Computed values

NH4GaBr2 in P1, No. 1 by r2SCAN meta-GGA => ΔE_f -0.6 eV atom⁻¹
SrCaSb (strontium calcium antimonide) in I4/mmm, No. 139 by r2SCAN+rVV10 => ΔE_f -1.1 eV atom⁻¹